Q: What does r2SCAN give for Au8In2Mg [Immm, No. 71]?
A: The ε″ (interband, 3 eV) is 7.3 and the ε″ (interband, 5 eV) is 4.5.

Q: What does r²SCAN+rVV10 give for Ba2Bi4In2Y [C2/m, No. 12]?
A: The ε″ (interband, 3 eV) is 17 and the ε″ (interband, 5 eV) is 7.2.

Q: What does r2SCAN give for P4Rh4Sc3 [Immm, No. 71]?
A: The ε″ (interband, 0.5 eV) is 34, the ε″ (interband, 0.75 eV) is 23, the ε″ (interband, 1 eV) is 18, the ε″ (interband, 1.25 eV) is 19, the ε″ (interband, 1.5 eV) is 18 and the ε″ (interband, 2 eV) is 18.

Q: What does r2SCAN give for TaNbNiPd [P4mm]?
A: The ε″ (interband, 0.5 eV) is 30, the ε″ (interband, 0.75 eV) is 29, the ε″ (interband, 1 eV) is 39, the ε″ (interband, 1.25 eV) is 33, the ε″ (interband, 1.5 eV) is 25 and the ε″ (interband, 2 eV) is 29.

Q: What does r2SCAN give for Pt2SiTm [Pnma, No. 62]?
A: The ε″ (interband, 3 eV) is 14 and the ε″ (interband, 5 eV) is 8.0.

Q: What does r2SCAN give for GaSb3Ta2 [P-4m2, No. 115]?
A: The ε″ (interband, 0.5 eV) is 11, the ε″ (interband, 0.75 eV) is 17, the ε″ (interband, 1 eV) is 19, the ε″ (interband, 1.25 eV) is 16, the ε″ (interband, 1.5 eV) is 15 and the ε″ (interband, 2 eV) is 16.

Q: What does r2SCAN give for MoRu3V12 [P4/mmm, No. 123]?
A: The ε″ (interband, 0.5 eV) is 84, the ε″ (interband, 0.75 eV) is 60, the ε″ (interband, 1 eV) is 47, the ε″ (interband, 1.25 eV) is 37, the ε″ (interband, 1.5 eV) is 40 and the ε″ (interband, 2 eV) is 34.

Q: What does r2SCAN give for La2Rh4P3 [I-4m2]?
A: The ε″ (interband, 3 eV) is 13 and the ε″ (interband, 5 eV) is 9.7.